Computed values

- V3O4F2 (space group P1): r2SCAN+U energy above hull 27 meV/atom, density 4.43 g/cm³
- chalcopyrite ZnSiP2, As replacing Si (As_{Si}): r2SCAN with HSE06 band edges transition level above valence band (+1/0) 1.45 eV, transition level below conduction band (+1/0) 0.54 eV, transition level above valence band (0/-1) 1.88 eV, transition level below conduction band (0/-1) 0.11 eV
- Bi2ScAlO6 (space group P21/c): r2SCAN electronic permittivity 6.14, refractive index 2.48, birefringence 0.058, reflectance below the gap 0.181, electronic polarisability 18.0 Å³ per formula unit, highest polar longitudinal frequency 637 cm-1
- AuP (space group Imma), hole transport: HSE06 + SOC Seebeck coefficient at 300 K (doping 1e+18 per cm³) 654 μV/K, Seebeck coefficient at 300 K (doping 1e+19 per cm³) 456 μV/K, Seebeck coefficient at 300 K (doping 1e+20 per cm³) 261 μV/K, Seebeck coefficient at 300 K (doping 1e+21 per cm³) 83 μV/K
- BaTi4Se8 (space group R-3m): r2SCAN+rVV10 calculated band gap 0.0 eV
- SrTaO2N (space group C2221): r2SCAN distance to the next valence band 0.64 eV
- NaCrTi2O6 (space group C2/c): r2SCAN+U electron density of states mass 9.4 m_e, effective density of conduction states at 300 K 7.2e+20 per cm³, distance to the next conduction band of its spin 0.00 eV, hole mass 30 m_e, hole density of states mass 20 m_e, effective density of valence states at 300 K 2.2e+21 per cm³
- In2Mo2O7(SeO3)2·H2O (space group C2/c): HSE06 calculated band gap 4.5 eV
- B8 AlP(10-10) slab, 9.3 Å thick layer: PBEsol calculated band gap 0.0 eV; vs expt.: bulk AlP (F-43m): band gap = 2.5 eV (0 K)
- Cu2ZrGe (space group Cmcm): r2SCAN colour CIELAB (L*) 78, colour CIELAB (a*) -1, colour CIELAB (b*) 3, colour CIELAB (C*) 4
- La2GaSi2 (space group Immm): HSE06 calculated band gap 0.0 eV
- AgTeO2(NO3) (space group Pbcn): HSE06 calculated band gap 3.6 eV
- YCoGa6 (space group P4/mmm): r2SCAN resistivity times mean free path along worst axis 19.3 ×10⁻¹⁶ Ω m²
- MgVO3 (space group Cmcm): AK13 (remark: doubtful) calculated widest gap near the Fermi level 1.890 eV
- X2-Y2SiO5 (space group C2/c): r2SCAN energy above hull 0.0 meV/atom, cohesive energy 7.04 eV/atom, density 4.43 g/cm³; vs expt.: density = 4490 kg/m³ (I2/a setting)
- Ag2CrH2F8 (space group C2/m): r2SCAN+U field gradient Vzz (H) 2.65 ×10²¹ V/m², field gradient's asymmetry (H) 0.02, quadrupole coupling size (H) 0.183 MHz, highest NQR line (H) 0.138 MHz
- CaMg2Ag4Zn (space group R-3m): r2SCAN electrons per atom (filled shells, Ag 4d) 9.9, band centre from the Fermi level (filled shells, Ag 4d) -5.27 eV, electrons per atom (filled shells, Zn 3d) 10, band centre from the Fermi level (filled shells, Zn 3d) -7.67 eV
- Ta2NiO4Se2 (space group Pmm2): r2SCAN+rVV10 formation energy -2.1 eV per atom
- Pa2Se4Br (space group Ima2): r2SCAN+rVV10 magnetic moment 0.1 μB per atom
- Bi2TeS2 (space group R-3m): r2SCAN+rVV10 shifted to the HSE06 gap refractive index at long wavelengths 4.01, electronic permittivity 16.1, refractive index at 589 nm 6.27, birefringence at long wavelengths 0.253, birefringence at 589 nm 1.272, onset of direct absorption at 1 per μm 1.83 eV
- ZnVP2O7 (space group P-1): r2SCAN+U shear modulus 59.1 GPa, Young's modulus 154 GPa, Poisson ratio 0.30, density 3.95 g/cm³, hydrostatic bulk modulus 125 GPa, universal anisotropy index 1.1
- Co2V2O7 (space group C2/m): r2SCAN+U electron density of states mass 7.6 m_e, effective density of conduction states at 300 K 5.3e+20 per cm³, distance to the next conduction band of its spin 0.02 eV, hole mass 4.6 m_e, hole density of states mass 6.3 m_e, effective density of valence states at 300 K 4e+20 per cm³
- GaP, Zn replacing Ga next to Zn replacing Ga (Zn_{Ga}–Zn_{Ga}): HSE06 binding energy (positive if they attract) (Zn_Ga(-1) + Zn_Ga(-1) + 2 h⁺ → Zn_Ga–Zn_Ga(0)) 0.12 eV, binding energy (positive if they attract) (Zn_Ga(-1) + Zn_Ga(-1) + h⁺ → Zn_Ga–Zn_Ga(-1)) 0.02 eV, binding energy (positive if they attract) (Zn_Ga(-1) + Zn_Ga(-1) → Zn_Ga–Zn_Ga(-2)) -0.35 eV
- Ac2CoFeO6 (space group P4/mmm): r2SCAN + SOC magnetic anisotropy constant 0.046 MJ/m³, magnetic anisotropy energy 0.035 meV per magnetic atom
- Ti2Mn3Ge (space group P63/mmc): r2SCAN formation energy -0.3 eV per atom
- MoPd6Pt2 (space group C2/m): r2SCAN shear modulus 80.3 GPa, Young's modulus 215 GPa, Poisson ratio 0.34, density 13.9 g/cm³, hydrostatic bulk modulus 218 GPa, universal anisotropy index 0.62
- Pd3Ag2Sn(010) slab (space group Cmmm), 18.4 Å thick layer: PET-OMat-S (machine-learned potential) surface energy 1.1 J/m²
- Ca2Co3O8 (space group P63mc): r2SCAN+U Curie temperature 21 K, mean field temperature 91 K, Curie Weiss temperature 91 K, magnon bandwidth 75 meV, spin wave stiffness 19 meV Å², exchange stiffness 0.15 pJ/m
- AgMnOSe (space group P4/nmm): r2SCAN shear modulus 21.6 GPa, Young's modulus 59.1 GPa, Poisson ratio 0.37, density 5.65 g/cm³, hydrostatic bulk modulus 72.4 GPa, universal anisotropy index 1.7
- Ca2FeOsO6 (space group Cm): r2SCAN+U formation energy -2.3 eV per atom
- inverse spinel MgGa2O4 (space group Imma), Ga self-interstitial (Ga_{i}): HSE06 transition level above valence band (+3/+1) 3.61 eV, transition level below conduction band (+3/+1) 0.94 eV
- orthorhombic SrTcO3: r2SCAN shifted to the HSE06 gap refractive index at 589 nm (along a) 2.72, refractive index at 589 nm (along b) 2.73, refractive index at 589 nm (along c) 2.73